Simulation summary

Formula	Space group	Functional	Result
Sc5InN6	C2/m	GGA-PBEsol	volume of the unit cell (24 atoms) 272.9 Å³
NaBeSb	P6_3/mmc	PBEsol+D3	volume of the unit cell (6 atoms) 131.3 Å³; volume per atom 21.88 Å³
NaCoGe3O8	Pc	PBE+U	volume of the unit cell (Z = 2) 398.6 Å³
TbMnO4	I4_1/amd	r2SCAN+U	volume of the unit cell 316.3 Å³; number of atoms in the cell 24